## LaHfTaN3 (P21/m)
r²SCAN results
real permittivity ε′ at 633 nm: 4.1
imaginary relative permittivity (2nk) at 633 nm: 9.5

## Sc4GeCBi (Cmcm)
r²SCAN results
real permittivity ε′ at 633 nm: 9.7
imaginary relative permittivity (2nk) at 633 nm: 15

## Cu2Pd4La3 (C2/m)
r²SCAN results
real permittivity ε′ at 633 nm: 6.2
imaginary relative permittivity (2nk) at 633 nm: 15

## Mg2Ag5Ga5 (C2/m)
r²SCAN results
real permittivity ε′ at 633 nm: -22
imaginary relative permittivity (2nk) at 633 nm: 20

## Zn2PtMgBa (Imm2)
r²SCAN results
real permittivity ε′ at 633 nm: -12
imaginary relative permittivity (2nk) at 633 nm: 11

## Nb3CrMn2 (P4/mmm)
r²SCAN results
real permittivity ε′ at 633 nm: 13
imaginary relative permittivity (2nk) at 633 nm: 36

## Au3La2Si (Fmmm)
r²SCAN results
real permittivity ε′ at 633 nm: -4.7
imaginary relative permittivity (2nk) at 633 nm: 14

## Ba2PdZn3 (Fmmm)
r²SCAN results
real permittivity ε′ at 633 nm: -11
imaginary relative permittivity (2nk) at 633 nm: 11